[PBEsol] ScNbAs (P4/nmm, #129): lowest optical-branch frequency at the BZ center (negative for an imaginary mode) = 132.6 cm⁻¹
[r2SCAN] Ag4Sb3S8 (R-3m, #166): mean Bader charge on silver atoms = 0.50 e, mean Bader charge on antimony atoms = 1.40 e, mean Bader charge on sulfur atoms = -0.77 e
[r2SCAN+U] Ba2MnTaO6 (I4/mmm, #139): maximum local magnetic moment = 3.33 μB, spontaneous magnetization = 0.00 T, energy of the lowest non-ferromagnetic order relative to the ferromagnetic state = -7.8 meV per magnetic atom
[r2SCAN] ZrPd9Ga2 (P4/mmm): 11 component of the elastic stiffness tensor in Voigt notation = 223 GPa, 12 component of the elastic stiffness tensor in Voigt notation = 151 GPa, 13 component of the elastic stiffness tensor in Voigt notation = 156 GPa, 33 component of the elastic stiffness tensor in Voigt notation = 215 GPa, 44 component of the elastic stiffness tensor in Voigt notation = 88.4 GPa, 66 component of the elastic stiffness tensor in Voigt notation = 78.9 GPa
[r2SCAN] BaLaCu10 (Pmmm, #47): occupation n_3d per Cu atom = 9.8, occupied Cu 3d band centre relative to EF = -3.12 eV
[PBEsol] HfTi2O (Cmmm, #65): Hill-averaged Poisson ratio = 0.243, polycrystalline longitudinal elastic wave velocity vl = 5.892 km s⁻¹, transverse acoustic velocity vT in polycrystalline form = 3.433 km s⁻¹, ΘD (elastic) = 468.6 K
[r2SCAN+U and HSE06] TiVO4 (Pmn21): 44 component of the elastic stiffness tensor in Voigt notation = 70.9 GPa, 55 component of the elastic stiffness tensor in Voigt notation = 36.3 GPa, 66 component of the elastic stiffness tensor in Voigt notation = 62.4 GPa
[r2SCAN] Ge2Si2C (R3m), +2.4% biaxial strain in the (0001) plane, other dimensions held: mean density of states in a window of roughly ±0.2 eV centred on EF = 0.095 states/eV per atom, strain energy per atom = 13.61 meV atom⁻¹, mean in-plane stress (negative in compression) = 4.994 GPa
[r2SCAN] LaMg2Ir2 (I4/mmm): Ir–Ir nearest-neighbor distance = 2.48 angstrom, closest Mg–Ir contact distance = 2.70 angstrom, closest La–Ir contact distance = 3.22 angstrom
[PET-OMat-S+D3(BJ) (machine-learned potential)] YSi2NbO8 (I-4, #82): lowest optical-branch frequency at the BZ center (negative for an imaginary mode) = 174.2 cm⁻¹, average κL at 300 K = 9.349 W/(m K), phonon thermal conductivity κph in the plane normal to c at 300 K = 11.28 W/(m K), c-axis component of the lattice thermal conductivity tensor at 300 K = 5.493 W/(m K), average lattice thermal conductivity of the isotopically pure crystal at 300 K = 9.360 W/(m K)
[r2SCAN+U] NiIn2O5 (C2/m, #12): magnetic moment = 0.00 μB per atom
[r2SCAN+rVV10] RaPoI (Immm, #71): ΔHf = -1.59 eV per atom
[r2SCAN+rVV10] Sc2SbTe (10-14) (R-3m, #166): surface energy per unit area = 0.65 J m-2
[r2SCAN with HSE06 band edges] MgZn3O4 (Cm), Al on Mg's site: (+1/0) donor level above the valence band = 3.02 eV, (+1/0) donor level below the conduction band = 0.05 eV
[r2SCAN+SOC] YI3 (R-3, #148), mobile electrons: (PF/τ)_max (300 K) = 24 ×10¹⁰ W/(m K² s), (PF/τ)_max (600 K) = 35 ×10¹⁰ W/(m K² s), (PF/τ)_max (900 K) = 40 ×10¹⁰ W/(m K² s)
[r2SCAN+rVV10 with HSE06 band edges] tetragonal zinc silicon arsenide (110) covered by cubic calcium fluoride (110): valence band lineup (CaF2 measured from ZnSiAs2) = -5.63 eV, conduction band lineup (CaF2 measured from ZnSiAs2) = 2.17 eV